DFT results

With r²SCAN+rVV10, we obtain for P6/mmm YSi2(10-11) on Pbca HfO2(010) (remark: this method failed a lab check: work of separation) a work of separation of 1.69 J m-2.

With r²SCAN+rVV10, we obtain for ZnO(112̄0) [P6₃mc]/Ba₂MgWO₆(111) [Fm3̄m] a work of separation of 1.38 J m-2, a shortest distance across the interface of 2.04 Å and a dipole potential step across the interface of 3.11 eV.

With r²SCAN+rVV10, we obtain for TmAu(110) [Pm3̄m]/Rh(111) [Fm3̄m] a work of separation of 3.94 J m-2, a shortest distance across the interface of 2.48 Å and a contact potential difference Φ(TmAu) − Φ(Rh) of -1.57 eV.

With r²SCAN+rVV10, we obtain for Pb₃As₂Te₆ in bilayer form (remark: this method failed a lab check: work of separation) a work of separation of 0.375 J m-2.

Calculations on InSe(0001) [P6̄m2]/Ca₃SiO(110) [Pnma] with r²SCAN+rVV10 yield a work of separation of 0.82 J m-2, a shortest distance across the interface of 2.33 Å and a dipole potential step across the interface of 1.94 eV.

With r²SCAN+rVV10, we obtain for P-4m2 InGaSb2(001) [zincblende (100)] on Pmn21 Te2SO7(010) a work of separation of 0.171 J m-2, a shortest distance across the interface of 2.74 Å and a dipole potential step across the interface of -0.00942 eV.

With r²SCAN+rVV10, we obtain for CuI(110) [F4̄3m]/MgTe₂(110) [Pa3̄] a work of separation of 0.49 J m-2, a shortest distance across the interface of 2.46 Å and a dipole potential step across the interface of 0.32 eV.

Calculations on CaNb₂O₄(010) [Pbcm]/Cu₂O(111) [Pn3̄m] with r²SCAN+rVV10 yield a work of separation of 1.08 J m-2 and a shortest distance across the interface of 2.30 Å.

Calculations on Pt(110) [Fm3̄m]/AlP(110) [F4̄3m] with r²SCAN+rVV10 (remark: this method failed a lab check: work of separation) yield a work of separation of 3.48 J m-2.

With r²SCAN+rVV10, we obtain for I4/mmm Hf3Te2(001) on Fm-3m Co(100) a work of separation of 1.10 J m-2, a shortest distance across the interface of 2.67 Å and a contact potential difference Φ(Hf₃Te₂) − Φ(Co) of -0.47 eV.

Calculations on CaF₂(110) [Fm3̄m]/LiBr(110) [Fm3̄m], coincidence cell 2 with r²SCAN+rVV10 yield a work of separation of 0.791 J m-2, a shortest distance across the interface of 1.90 Å and a dipole potential step across the interface of -3.16 eV.

With r²SCAN+rVV10, we obtain for Tl(0001) on B-ended TaB2(0001) (aluminium diboride structure) a work of separation of 1.37 J m-2, a W_ad (capped at 2γ_metal) of 0.94 J m-2, an angle of contact of 0 ° and an interface distance d_int of 2.61 Å.

Calculations on I-42d CuGaTe2(110) on F-43m AlSb(110) with r²SCAN+rVV10 yield a work of separation of 1.21 J m-2, a minimum film–substrate interatomic distance of 2.53 Å and a potential energy step across the interfacial dipole layer of 0.02 eV.

Calculations on Cs₂PtCl₆(110) [Fm3̄m]/BaTiO₃(110) [P4mm] with r²SCAN+rVV10 yield a work of separation of 0.49 J m-2, a shortest distance across the interface of 2.89 Å and a dipole potential step across the interface of -0.15 eV.

Calculations on Ibam SiS2(010) on Pmc21 InGaN2(100) [wurtzite (11-20)] with r²SCAN+rVV10 yield a work of separation of 0.46 J m-2, a shortest distance across the interface of 2.75 Å and a dipole potential step across the interface of -1.07 eV.

With r²SCAN+rVV10, we obtain for CdZnTe₂(001) [P4̄m2] [zincblende (100)]/BaSnO₃(100) [Pm3̄m] a work of separation of 0.963 J m-2, a shortest distance across the interface of 2.01 Å and a dipole potential step across the interface of 0.884 eV.

Calculations on WP₂(111) [Cmc2₁]/Mo(111) [Im3̄m] with r²SCAN+rVV10 yield a work of separation of 3.98 J m-2, a shortest distance across the interface of 2.32 Å and a contact potential difference Φ(WP₂) − Φ(Mo) of 0.637 eV.

Calculations on MgB₇(011) [Imma]/Ba₂HfS₄(110) [I4/mmm] with r²SCAN+rVV10 yield a work of separation of 1.24 J m-2, a shortest distance across the interface of 1.94 Å and a dipole potential step across the interface of 0.218 eV.

Calculations on YSi(010) [Cmcm]/TiS₂(0001) [P3̄m1] with r²SCAN+rVV10 (remark: this method failed a lab check: work of separation) yield a work of separation of 2.11 J m-2.

With r²SCAN+rVV10, we obtain for ZnS(110) [F4̄3m]/Ba₂HfS₄(001) [I4/mmm] a work of separation of 0.431 J m-2, a shortest distance across the interface of 2.37 Å and a dipole potential step across the interface of 1.61 eV.

With r²SCAN+rVV10, we obtain for ScAl₃N₄(010) [Cm] [wurtzite (11-20)]/MgTiO₃(011̄2) [R3̄] a work of separation of 3.01 J m-2, a shortest distance across the interface of 1.79 Å and a dipole potential step across the interface of -0.153 eV.

With r²SCAN+rVV10, we obtain for Pnma GeSe(100) on Fm-3m PbTe(100) a work of separation of 0.442 J m-2, a shortest distance across the interface of 3.26 Å and a dipole potential step across the interface of 0.311 eV.

With r²SCAN+rVV10, we obtain for Fm-3m PbS(111) on P-3m1 MgCl2(0001) a work of separation of 0.129 J m-2, a shortest distance across the interface of 3.44 Å and a dipole potential step across the interface of 0.192 eV.

With r²SCAN+rVV10, we obtain for Cu(111) [Fm3̄m]/Pr₂O₂S(0001) [P3̄m1] (remark: this method failed a lab check: work of separation) a work of separation of 1.10 J m-2.

With r²SCAN+rVV10, we obtain for Ta₂N(0001) [P3̄1m]/YIr₂(111) [Fd3̄m] a work of separation of 4.67 J m-2, a shortest distance across the interface of 2.59 Å and a contact potential difference Φ(Ta₂N) − Φ(YIr₂) of 1.38 eV.

Calculations on Sb₂Te(0001) [P3̄m1]/Bi₂Te₃(0001) [R3̄m] with r²SCAN+rVV10 (remark: this method failed a lab check: work of separation) yield a work of separation of 0.41 J m-2.

With r²SCAN+rVV10, we obtain for Pbcn W2C(101) on P63/mmc Ti(10-10) a work of separation of 5.69 J m-2, a shortest distance across the interface of 1.98 Å and a contact potential difference Φ(W₂C) − Φ(Ti) of 0.31 eV.

Calculations on MgAl₂Se₄(0001) [R3̄m]/AlInN₂(110) [Pmc2₁] [wurtzite (10-10)] with r²SCAN+rVV10 yield a work of separation of 0.37 J m-2, a shortest distance across the interface of 3.23 Å and a dipole potential step across the interface of -0.35 eV.

Calculations on Pt₂Si(112) [I4/mmm]/CdO(100) [Fm3̄m] with r²SCAN+rVV10 (remark: this method failed a lab check: work of separation) yield a work of separation of 1.62 J m-2.

With r²SCAN+rVV10, we obtain for KErS₂(101̄4) [R3̄m]/GaAs(110) [F4̄3m] a work of separation of 0.542 J m-2, a shortest distance across the interface of 2.43 Å and a dipole potential step across the interface of -1.30 eV.

With r²SCAN+rVV10, we obtain for a Nb(110)/Sr-terminated SrZrO₃(101) stack (remark: this method failed a lab check: a work of adhesion's change between two substrates) a work of separation of 1.27 J m-2, a W_ad (capped at 2γ_metal) of 1.27 J m-2 and an angle of contact of 119 °.

With r²SCAN+rVV10, we obtain for LuMg(100) [Pm3̄m]/Ru(101̄1) [P6₃/mmc], coincidence cell 3 a work of separation of 4.23 J m-2, a shortest distance across the interface of 2.56 Å and a contact potential difference Φ(LuMg) − Φ(Ru) of -1.82 eV.